With B3LYP, we obtain for Pb<sub>7</sub>AlTi<sub>8</sub>O<sub>24</sub> [Cm, No. 8] a magnetic moment per formula unit of 0.00 μB.
With r2SCAN, we obtain for Y2Co2NiB6 [Cmmm] a magnetic moment of 0.00 μB/formula unit.